DFT results

Compound, Theory, Result
Im-3m Fe(100) on Fm-3m NaCl(100), r²SCAN+rVV10, shortest interfacial contact distance 3.33 Å; interfacial dipole 0.851 eV
film of RuO2(110) on Ca3SnO(110), r²SCAN+rVV10, shortest interfacial contact distance 2.12 Å; interfacial dipole 3.27 eV
film of Zr3Ge(110) on CaZnF4(001), r²SCAN+rVV10, shortest interfacial contact distance 2.19 Å; interfacial dipole -0.07 eV
film of trigonal SiO2(10-10) on CaGeN2(100), r²SCAN+rVV10, shortest interfacial contact distance 1.69 Å
"film of ZrSi2(010) on CaGe2O5(10-1), coincidence cell 3", r²SCAN+rVV10, shortest interfacial contact distance 2.07 Å; interfacial dipole -1.60 eV
film of Cu3TaS4(110) on BP(110), r²SCAN+rVV10, shortest interfacial contact distance 1.96 Å
Fm-3m Pt(111) on P-3m1 SrZn2P2(0001), r²SCAN+rVV10, shortest interfacial contact distance 2.38 Å; interfacial dipole 1.50 eV
film of TaN(10-10) (P-6m2) on MgO(100), r²SCAN+rVV10, shortest interfacial contact distance 2.06 Å; interfacial dipole 1.99 eV
film of cubic TaN(100) on LaCuO2(01-12), r²SCAN+rVV10, shortest interfacial contact distance 2.06 Å; interfacial dipole 0.642 eV
film of TiSi2(010) (Fddd) on AlGaN2(100) [wurtzite (11-20)], r²SCAN+rVV10, shortest interfacial contact distance 1.77 Å; interfacial dipole 0.0381 eV
film of Hf3AlN(001) on hexagonal GaN(11-20), r²SCAN+rVV10, shortest interfacial contact distance 2.06 Å; interfacial dipole -0.462 eV
film of LaPb3(111) on BAs(111)B, r²SCAN+rVV10, shortest interfacial contact distance 3.12 Å